Simulation summary

| Crystal | Symmetry | Case | Method | Remark | Result |
|---|---|---|---|---|---|
| Sr2LaMn2O7 | I4/mmm | - | r2SCAN+U | - | states at the Fermi level 0.066 per eV per atom |
| S3Se3Sn2Ti | P3m1 | - | r2SCAN+rVV10 | - | calculated band gap 0.49 eV |
| Cl9Cs3MgSn2 | P-3m1 | - | r2SCAN+rVV10 | - | electron density of states mass 0.52 m_e; effective density of conduction states at 300 K 9.3e+18 per cm³; distance to the next conduction band 0.35 eV; hole mass 1.1 m_e; hole density of states mass 2.9 m_e; effective density of valence states at 300 K 1.3e+20 per cm³ |
| Co2CuO4(013) slab | I4_1/amd | - | DFT (r2SCAN) | may be polar | surface energy 1.55 J/m2 |
| La2Mg3Ge3 | Pnma | - | DFT (r2SCAN) | - | density 4.68 g/cm³; energy above competing phases 2 meV/atom; cohesive energy 3.78 eV/atom; states at Fermi level 0.03 per eV per atom |
| RbCoVF6 | C2/c | - | r2SCAN+U | - | mean Bader basin volume (Rb) 30.5 Å³; mean Bader basin volume (Co) 9.1 Å³; mean Bader basin volume (V) 7.7 Å³; mean Bader basin volume (F) 15.2 Å³ |
| Ir3La2Mn(10-11) slab | R-3m | La termination above MnIr2 | DFT (r2SCAN) | - | work function 2.01 eV |
| YZn3 | Pnma | - | DFT (r2SCAN) | - | phonon energy below which half of the resistivity at 77 K lies 12 meV |
| H2Li2MgN2 | Pbcn | - | DFT (r2SCAN) | - | nearest neighbours (N–H) 1.03 Å; nearest neighbours (Li–N) 2.04 Å; nearest neighbours (Mg–N) 2.10 Å |
| NbPt3 | I4/mmm | - | MACE-MPA-0 (machine-learned potential) | - | elastic constant C44 148.8 GPa; Poisson's ratio (Hill average) 0.316; longitudinal speed of sound in a polycrystal 4.932 km/s; transverse speed of sound in a polycrystal 2.556 km/s; elastic Debye temperature 337.8 K |
| CuNiPd2 | Fm-3m | double counting: fixed, bands: r2scan, kelvin: 600 | r2SCAN+DMFT at 600 K with a fixed double counting | - | magnetic ions' share of the states at the poorer edge of the gap by DMFT, taken as 0 if there is no gap or a wide band sets it 0.00 % |
| CdHg3Te4 | Amm2 | - | DFT (r2SCAN) | - | lattice constant a 4.651 Å; lattice constant b 9.294 Å; lattice constant c 13.12 Å; density 7.169 g/cm³; mean distance to the nearest neighbour 2.843 Å; shortest distance from Cd to its first shell of neighbours 2.840 Å |
| LiCa2SiN3 | P21/c | - | hybrid DFT (HSE06) | - | calculated band gap 4.01 eV |
| body-centered cubic V(110) on top of orthorhombic MoO3(100) | - | - | r2SCAN+rVV10 | - | shortest distance across 1.84 Å; interface dipole -1.58 eV |
| MgSe2Zn | Pmn2_1 | Li replacing Zn, Δμ at the growth limit of lowest defect ΔH_f | r2SCAN+rVV10 with HSE06 band edges | further charges may be stable | formation energy with Fermi level in mid gap 0.02 eV |
| C23H32O6 | P1 | - | r2SCAN+rVV10 | - | shear modulus 5.7 GPa; Young's modulus 15.3 GPa; Poisson ratio 0.35; density 1.40 g/cm³; hydrostatic bulk modulus 14.0 GPa; universal anisotropy index 4.3 |
| KMgPO4·6H2O | Pmn21 | - | r2SCAN+rVV10 | - | nearest neighbours (H–O) 0.98 Å; nearest neighbours (P–O) 1.54 Å; nearest neighbours (Mg–O) 2.05 Å; nearest neighbours (K–O) 2.80 Å |
| Nb2Se4Zn | C2/m | - | DFT (r2SCAN) | - | reflectance (450 nm) 40 %; reflectance (550 nm) 34 %; reflectance (633 nm) 33 %; reflectance (650 nm) 32 % |
| TiGaAl | P-6m2 | - | PET-OMAD-S (machine-learned potential) | - | lowest optical phonon at the zone centre (negative if imaginary) 113.9 cm⁻¹ |
| ScOI | C2/m | - | r2SCAN+rVV10 | - | energy above hull 0.0 meV/atom; cohesive energy 5.68 eV/atom; density 4.67 g/cm³; formation energy with spin-orbit coupling -2.829 eV/atom |
| Rh3Si4 | Pnma | - | DFT (PBEsol) | - | resistivity rise at 300 K 0.38 % per K; resistivity at 77 K 4.3 μΩ cm; resistivity of 8nm wire along best of three axes at 300 K 24 μΩ cm; current weighted mean free path at 300 K 11 nm; Drude lifetime at 300 K 17 fs; electronic thermal conductivity by Wiedemann Franz at 300 K 25 W/(m K) |
| InNa6Sn2 | R-3m | - | DFT (r2SCAN) | - | interband ε2 (0.5 eV) 9.6; interband ε2 (0.75 eV) 10; interband ε2 (1 eV) 9.8; interband ε2 (1.25 eV) 12; interband ε2 (1.5 eV) 20; interband ε2 (2 eV) 12 |
| Ac2FeNaS6 | Fm-3m | - | BEEF-vdW | - | magnetic moment 0.29 μB/atom |
| quadruple perovskite Cu3Fe4O12Sm | - | - | r2SCAN+U | - | field gradient's asymmetry (Fe) 0.00; field gradient Vzz (O) 8.34 ×10²¹ V/m²; field gradient's asymmetry (O) 0.99; quadrupole coupling size (O) 5.16 MHz; highest NQR line (O) 1.37 MHz |
| NaO3RbSn | C2/c | - | DFT (r2SCAN) | - | electrons per atom (filled shells, Rb 4p) 6.0; band centre from the valence band top (filled shells, Rb 4p) -9.27 eV; electrons per atom (filled shells, Sn 5s) 0.7; band centre from the valence band top (filled shells, Sn 5s) -5.68 eV; electrons per atom (filled shells, Sn 5p) 1.0; band centre from the valence band top (filled shells, Sn 5p) -2.99 eV |
| In4Pd3Pt | R-3m | - | DFT (r2SCAN) | - | width of hyperbolic range 0.00 eV; mean interband ε2 from 800 to 2500 nm 6.3 |
| SrY2RhO6 | P21/c | (010) surface, ending in O over O, O and Y | DFT (r2SCAN) | - | surface energy 1.10 J/m2 |
| MgNbO6Te | P-31c | - | DFT (r2SCAN) | - | quadrupole coupling size (Nb) 61.2 MHz; highest NQR line (Nb) 10.2 MHz; field gradient Vzz (Te) 1.26 ×10²¹ V/m²; field gradient's asymmetry (Te) 0.00; field gradient Vzz (O) 9.13 ×10²¹ V/m²; field gradient's asymmetry (O) 0.42 |
| AsPd5Tl | P4/mmm | - | PET-OMat-S (machine-learned potential) | - | lowest optical phonon at the zone centre (negative if imaginary) 77.15 cm⁻¹ |
| SrCaNi2In4 | Amm2 | - | DFT (r2SCAN) | - | permittivity at 633 nm (ε1) 0.61; permittivity at 633 nm (ε2) 17 |
| RhSnTe | P21/c | - | HSE06+SOC | - | undoped conductivity over relaxation time (third, 300 K) 6.6e-05 ×10¹⁸ per Ω m s; undoped conductivity over relaxation time (third, 600 K) 0.044 ×10¹⁸ per Ω m s; undoped conductivity over relaxation time (third, 900 K) 0.53 ×10¹⁸ per Ω m s |
| Al4As3Sb(210) slab | P-43m | half a plane of SbAs termination above Al, from the bulk band edges | hybrid DFT (HSE06) | - | surface ionization energy 5.84 eV |